Formula  Functional  Elastic constant (C11) [GPa]  Elastic constant (C12) [GPa]  Elastic constant (C13) [GPa]  Elastic constant (C22) [GPa]  Elastic constant (C23) [GPa]  Elastic constant (C33) [GPa]
tavorite-type LiVPO4F  r²SCAN+U  171  46.3  45.7  214  61.3  127